Formula; Space group; Case; Functional; Result
Y₂CuSn; P4/mmm; keeping the Y₂AgSn lattice; PBEsol; lowest optical phonon frequency at Γ (imaginary shown as negative) 18.28 cm-1
AgCrF₄; P2₁/c; -; r2SCAN+U; "RMS atomic displacement (Ag, a axis, 298 K) 0.319 Å; √⟨u_b²⟩ of Ag at 298 K 0.287 Å; rms vibrational amplitude of silver in the c direction at 298 K 0.209 Å; RMS atomic displacement (Cr, a axis, 298 K) 0.098 Å; √⟨u_b²⟩ of Cr at 298 K 0.077 Å; rms vibrational amplitude of chromium in the c direction at 298 K 0.076 Å"